crystal & space group & functional & remark & result \\
\hline
PbBi₂CdO₆ & R3, no. 146 & r2SCAN & - & hull distance 23 meV per atom; cohesive energy Ec 3.73 eV/atom; volumetric mass density 9.06 g/cm3; formation energy with SOC -1.063 eV/atom \\
C₁₆H₃₂In₂N₄ & P1̄, no. 2 & r²SCAN+rVV10 & - & hull distance 194 meV per atom; cohesive energy Ec 4.15 eV/atom; volumetric mass density 1.72 g/cm3 \\
Na₃SmTb₂S₆ & C2/m, no. 12 & r2SCAN & 4f levels left out & hull distance 1 meV per atom; volumetric mass density 4.37 g/cm3 \\
AgBSe₂ & P1̄, no. 2 & r²SCAN+rVV10 & - & hull distance 117 meV per atom; cohesive energy Ec 3.77 eV/atom; volumetric mass density 4.78 g/cm3 \\
CsLiNpBr5 & P-1 & r²SCAN+rVV10 & - & hull distance 43 meV per atom; cohesive energy Ec 3.74 eV/atom; volumetric mass density 4.71 g/cm3; formation energy with SOC -1.870 eV/atom \\
SrGe(AsO4)2 & C2/m & r2SCAN & - & hull distance 28 meV per atom; cohesive energy Ec 4.72 eV/atom; volumetric mass density 4.62 g/cm3 \\
Cs₃KHg₂Cl₈ & P3̄m1, no. 164 & r²SCAN+rVV10 & - & hull distance 57 meV per atom; cohesive energy Ec 2.77 eV/atom; volumetric mass density 3.82 g/cm3; formation energy with SOC -1.679 eV/atom \\
Tl₂B₄O₇ & P1̄, no. 2 & r2SCAN & - & hull distance 0.0 meV per atom; cohesive energy Ec 5.99 eV/atom; volumetric mass density 5.36 g/cm3; formation energy with SOC -2.209 eV/atom \\